Compound, Space group, System, Functional, Result
Ni2Zn, Pnma, -, DFT-r2SCAN, electric field gradient Vzz at Zn -1.34 ×10²¹ V/m²; η of the EFG at Zn 0.48; unsigned quadrupole coupling constant (QCC) of Zn 3.96 MHz; highest Zn NQR frequency 1.14 MHz
LiCa2C3H, P4/mbm, point defect V_Li, r²SCAN with HSE06 band edges, (−1/0) acceptor level above the valence band 0.01 eV; (−1/0) acceptor level below the conduction band 1.99 eV
CaGa2O4, P21/c, point defect O_i, DFT-HSE06, (0/+1) donor level above the valence band 1.43 eV; (0/+1) donor level below the conduction band 3.46 eV; (−2/0) transition level above the valence band 2.89 eV; (−2/0) transition level below the conduction band 1.99 eV
ZrNbRu, I4mm, -, DFT-PBEsol, mean density of states in a window of roughly ±0.2 eV centred on EF 0.432 states/eV per atom; mean Fermi velocity ⟨vF⟩ 5.669 10⁵ m/s; modulus of rigidity (Hill average) 84.26 GPa; Young's modulus E in the Hill approximation 220.3 GPa; elastic stiffness coefficient c11 329.5 GPa; elastic stiffness coefficient c12 132.0 GPa